| Formula | Symmetry | Functional | E_f [eV per atom] |
|---|---|---|---|
| K4RuSb3F24 | Pmmm | PBE0 | -2.57 |